Simulation summary

Crystal  Symmetry  Method  Calculated smallest direct gap [eV]
ordered Hg0.25Mg0.75Se  P-43m  DD-r2SCANH+SOC  2.731